| Crystal | Space group | Method | O c-axis RMS displacement at 298 K [Å] | rms vibrational amplitude of oxygen in a direction perpendicular to c at 298 K [Å] |
|---|---|---|---|---|
| lanthanum cobalt gallium oxide La₂CoGaO₆ | R3̄, rhombohedral | r2SCAN+U | 0.092 | 0.083 |